Q: What does r2SCANh give for β-Fe2O(PO4) (I41/amd)?
A: The total spin moment per formula unit is 0.00 μB.